First-principles data

[DFT-PBEsol] güggenite (MgCu₂O₃): cell volume V (Z = 2) = 119.1 Å³, volume per atom = 9.922 Å³